Calculated properties

[r²SCAN] GdCd5 in Cmmm, No. 65: site magnetic moment (max.) = 7.28 Bohr magnetons, volume magnetization μ_0M = 0.00 T, absolute DOS spin polarization at E_F = 0.00 %, energy of the lowest non-ferromagnetic order relative to the ferromagnetic state = -35 meV per magnetic atom
[r²SCAN] CuGa in P6/mmm: reflectance dip wavelength = 650 nm, reflectance R(λ_dip) = 68 %
[r²SCAN] Sc2As in P4/nmm: formation energy = -1.13 eV/atom
[r²SCAN] Mg2Ga in P-62m, No. 189: bulk modulus B = 51 GPa
[HSE06] CaSe2O5 (calcium diselenite) in Pbca, No. 61, native oxygen interstitial: donor level (+/0) above E_v = 1.05 eV, donor level (+/0) below E_c = 3.85 eV, acceptor level (0/-) above E_v = 1.71 eV, acceptor level (0/-) below E_c = 3.19 eV, double acceptor level (-/2-) above E_v = 2.03 eV, double acceptor level (-/2-) below E_c = 2.87 eV
[HSE06] β-Ga2O3 in C2/m, Al on Ga's site next to Cl on O's site (remark: shallow levels aren't counted): equilibrium charge state over the whole gap = 1 e
[r²SCAN] Al2SnO(BO3)2 in R32: energy separation between the two highest valence bands = 0.78 eV
[PBEsol] InAl4As2Sb3 in Cm, No. 8, -2% uniaxial strain along [010]: volume per atom = 27.1 Å³ per atom